Computed values

PBEsol gives rhombohedral RbFeF6 (R-3m) a cell volume (hexagonal axes) of 371.7 Å³ and a number of formula units Z of 3.
GFN1-xTB (tight binding) gives orthorhombic Ge9Si (Imm2) a cell volume (20 atoms) of 482.3 Å³.
HISS predicts that orthorhombic ZrRuAl (Cmcm) has a cell volume (Z = 4) of 202.4 Å³.
PBE gives epsilon-Ti2N (P42/mnm) a cell volume (6 atoms) of 74.50 Å³ and a volume per atom of 12.42 Å³.
PET-MAD-S 1.6 (machine-learned potential) gives BAl3C3 (P63/mmc) a cell volume of 141.1 Å³ and a number of formula units Z of 2.
r2SCAN gives triclinic Cu2V4O11 (P-1) a cell volume (17 atoms) of 208.8 Å³.
PBEsol gives monoclinic Zr2Ti2B3 (C2/m) a cell volume (Z = 2) of 201.7 Å³.
r2SCAN predicts that tetragonal Rh2ZnH2 (I4/mmm) has a cell volume of 93.60 Å³ and a number of atoms in the cell of 10.
vdW-DF-C09 predicts that orthorhombic Zr2NbN3 (Immm) has a cell volume of 137.5 Å³ and a number of formula units Z of 2.
PBE predicts that tetragonal YCo9In2 (P4/mbm) has a cell volume (Z = 2) of 329.0 Å³ and a volume per atom of 13.71 Å³.
MACE-MPA-0 (machine-learned potential) gives YScIn2O6 (P-3m1) a cell volume of 139.9 Å³ and a number of atoms in the cell of 10.
HSE06 gives orthorhombic Ag2GeS3 (Cmc2_1) a cell volume (Z = 4) of 544.6 Å³.